[PET-MAD-S 1.6 (machine-learned potential)] lead titanium oxide (PbTiO₃) (space group I4/mcm, tetragonal): unit cell volume = 243.5 Å³, number of formula units Z = 4
[PBEsol] NbNiGe2Si2 (space group C2): conventional cell volume (12 atoms) = 174.9 Å³